InGeS<sub>3</sub> (#162) / r²SCAN+rVV10 / percentage lattice strain Δa/a at 1% volume dilatation 0.12 / percentage lattice strain Δc/c at 1% volume dilatation 0.77